First-principles data

At the a hydrogen-like model (on r²SCAN's band mass) level, the point defect Zn_Al in Al2SiTe [I-42d] (remark: a hydrogen-like estimate) shows an acceptor transition level relative to the valence band maximum of 0.04 eV and an energy separation between the deepest defect level and the nearest band edge of 0.04 eV.
According to a hydrogen-like model (on r²SCAN's band mass), the point defect Li_Pb in Pb2ZrTiO6 [I4mm] (remark: a hydrogen-like estimate) has an acceptor transition level relative to the valence band maximum of 0.00 eV and an energy separation between the deepest defect level and the nearest band edge of 0.00 eV.
At the r²SCAN, against HSE06's band edges level, V on Al's site in Al5P3Te3 [Cc] shows an acceptor transition level relative to the valence band maximum of 1.03 eV and an energy separation between the deepest defect level and the nearest band edge of 0.25 eV.
At the r²SCAN, against HSE06's band edges level, the point defect In_Ge in Be2GeSiN4 [I-4] shows an acceptor transition level relative to the valence band maximum of 0.97 eV and an energy separation between the deepest defect level and the nearest band edge of 0.97 eV.